Simulation summary

r2SCAN run on KBaP [F-43m] finished: formation energy = -0.88 eV atom⁻¹
HSEsol run on Na2HSiTe3O12F [Cm] finished: formation energy = -1.53 eV atom⁻¹
vdW-DF3-opt1 run on HfCu4Zn [F-43m] (remark: doubtful: it includes the strain energy of another functional's geometry) finished: formation energy = -0.17 eV atom⁻¹
LDA run on Ti2Co [I4/mcm] (remark: doubtful: it includes the strain energy of another functional's geometry) finished: formation energy = -0.28 eV atom⁻¹